DFT results

Sn3Si6C in Imm2, No. 44 | r2SCAN | longest distance from Sn to its first shell of neighbours: 2.565 Å
Ca2Nb2SnGe in Cmcm, +1% uniaxial strain along [010] | r2SCAN | longest distance from Sn to its first shell of neighbours: 3.410 Å | mean transverse strain: -0.192 %
alpha-WSnO4 | HSE06 | longest distance from Sn to its first shell of neighbours: 2.381 Å